Computed values

r2SCAN run on trigonal Ca₃Ni₂Zn₂P₄ (P-3m1, #164) finished: ⟨q_Bader⟩(Ca) = 1.43 e, ⟨q_Bader⟩(Ni) = -0.25 e, ⟨q_Bader⟩(Zn) = 0.62 e, ⟨q_Bader⟩(P) = -1.26 e
r2SCAN run on tetragonal Rh₂IrPt₉ (P4/mmm, #123) finished: ⟨q_Bader⟩(Rh) = 0.26 e, ⟨q_Bader⟩(Ir) = 0.15 e, ⟨q_Bader⟩(Pt) = -0.07 e
r2SCAN run on monoclinic Ti₃MoB₄ (Pm, #6) finished: ⟨q_Bader⟩(Ti) = 1.40 e, ⟨q_Bader⟩(Mo) = 0.44 e, ⟨q_Bader⟩(B) = -1.16 e
r2SCAN run on tetragonal MnPd₆Au (P4/mmm, #123) finished: ⟨q_Bader⟩(Mn) = 0.99 e, ⟨q_Bader⟩(Pd) = -0.14 e, ⟨q_Bader⟩(Au) = -0.17 e
r2SCAN+rVV10 run on orthorhombic Al₄SnTe₇ (Pmn2₁, #31) finished: ⟨q_Bader⟩(Al) = 1.98 e, ⟨q_Bader⟩(Sn) = 0.71 e, ⟨q_Bader⟩(Te) = -1.23 e
r2SCAN run on SrLaZn4 (P6/mmm) finished: ⟨q_Bader⟩(Sr) = 1.36 e, ⟨q_Bader⟩(La) = 1.30 e, ⟨q_Bader⟩(Zn) = -0.67 e
r2SCAN run on ErAl2 (Fd-3m) finished: ⟨q_Bader⟩(Er) = 1.27 e, ⟨q_Bader⟩(Al) = -0.64 e
r2SCAN run on orthorhombic MgHfZn₆ (Amm2, #38) finished: ⟨q_Bader⟩(Mg) = 1.58 e, ⟨q_Bader⟩(Hf) = 1.28 e, ⟨q_Bader⟩(Zn) = -0.48 e